HfGe2(021) on top of Au(111)
functional: r²SCAN+rVV10
W_sep: 2.02 J/m^2
minimum atom–atom distance between film and substrate: 2.47 Å
Φ(film) − Φ(substrate): -0.472 eV

KYS2(10-14) on top of CuInSe2(110)
functional: r²SCAN+rVV10
W_sep: 0.557 J/m^2
minimum atom–atom distance between film and substrate: 2.30 Å
interface dipole: -1.43 eV

ZrSe3(001) on top of KLaO2(10-14)
functional: r²SCAN+rVV10
W_sep: 0.339 J/m^2
minimum atom–atom distance between film and substrate: 3.34 Å
interface dipole: 0.785 eV

Sn(100)/Al-terminated Ti3AlC2(0001) stack
functional: r²SCAN+rVV10
W_sep: 1.46 J/m^2
work of adhesion Wad (at most 2γ_metal): 1.19 J/m^2
contact angle: 0 °
interfacial distance: 2.51 Å

R-3 NaBiO3(0001) on I41/amd ScPO4(110)
functional: r²SCAN+rVV10
W_sep: 0.54 J/m^2
minimum atom–atom distance between film and substrate: 2.29 Å
interface dipole: -0.96 eV

Bi2Se3(0001) on top of Zr3GeO8(001)
functional: r²SCAN+rVV10
W_sep: 0.33 J/m^2
minimum atom–atom distance between film and substrate: 3.09 Å
interface dipole: -0.46 eV

Cmc21 MoP2(010) on Pnma CaSc2O4(101)
functional: r²SCAN+rVV10
remark: this method failed a lab check: work of separation
W_sep: 0.66 J/m^2

Cu2CdSiS4(010) on top of HfS2(0001)
functional: r²SCAN+rVV10
W_sep: 0.27 J/m^2
minimum atom–atom distance between film and substrate: 2.42 Å
interface dipole: -0.04 eV